Computed values

| compound | symmetry | theory | result |
|---|---|---|---|
| Mn2FeMoO6 | P1, triclinic | r2SCAN+U | unit cell volume (Z = 1) 110.3 Å³ |
| KTi3Bi3Te | Fmmm | r²SCAN | unit cell volume 1684 Å³; number of formula units Z 8; volume per atom 26.31 Å³ |
| IrGa | P6<sub>3</sub>/mmc | HSE | unit cell volume 62.57 Å³; number of atoms in the cell 4 |
| Ba<sub>2</sub>Zn<sub>3</sub>TlSn<sub>4</sub> | P-4m2 | GGA-PBEsol | unit cell volume (10 atoms) 263.4 Å³ |
| Sc<sub>11</sub>Cu<sub>4</sub>Al<sub>9</sub> | Cmmm | r²SCAN | unit cell volume 878.9 Å³; number of formula units Z 2; volume per atom 18.31 Å³ |
| Cd3Zn2STe4 | Cm | HSE | unit cell volume (20 atoms) 610.8 Å³ |
| CsMnVCl<sub>6</sub> | P312 | MACE-MPA-0 (machine-learned potential) | unit cell volume 292.2 Å³; number of formula units Z 1; volume per atom 32.47 Å³ |
| CdZnGeSe<sub>4</sub> | I-4 | GGA-PBEsol | unit cell volume 345.7 Å³; number of atoms in the cell 14 |
| PdNi<sub>3</sub>Si<sub>4</sub> | Pm | PET-OMat-S (machine-learned potential) | unit cell volume (8 atoms) 103.0 Å³; volume per atom 12.87 Å³ |
| Hf<sub>2</sub>SnS<sub>3</sub>Se<sub>3</sub> | P3m1 | rVV10 | unit cell volume 220.6 Å³; number of atoms in the cell 9 |
| GeCr<sub>2</sub>SiTe<sub>6</sub> | R3 | PBE+D3(BJ) | unit cell volume (hexagonal axes) 793.7 Å³; number of formula units Z 3 |
| Ti12ZnSn3 | Im-3m | MACE-MPA-0 (machine-learned potential) | unit cell volume (Z = 2) 561.2 Å³ |